Simulation summary

compound	symmetry	method	log moment slope with log volume	hydrostatic bulk modulus [GPa]
GaHf2Mn3	R-3m, no. 166	r²SCAN	1.28	99.1
TiV2Au	Ama2	r²SCAN	3.73	148
B2GdRh3	P6/mmm, no. 191	r²SCAN	0.04	219
RhSc5	C2/m, no. 12	r²SCAN	0.46	67.6
CoIrY2Zn	Imm2, no. 44	r²SCAN	2.31	103
Ba2O6RuSr	I4/m, no. 87	r²SCAN	0.05	111
MnNi2Rh	P4/mmm, no. 123	r²SCAN	1.47	175
CInScTi2	P4/mmm, no. 123	r²SCAN	3.88	132
Ba4O10Rh3	P21/c, no. 14	r²SCAN	0.13	101
Ta3W2Cr	Cmmm	r²SCAN	7.40	212
Co2Pt	I4/mmm, no. 139	r²SCAN	0.42	225
CrGa3Ru4	I4/mmm, no. 139	r²SCAN	2.55	220
Mn2Fe3Al4	P-3m1	r²SCAN	1.07	110
CrGa3Mg2	Cmcm, no. 63	r²SCAN	1.01	68.9
Fe2MoAl	Fm-3m	r²SCAN	2.36	151
Ge2NSc2V2	I4/mmm, no. 139	r²SCAN	1.85	111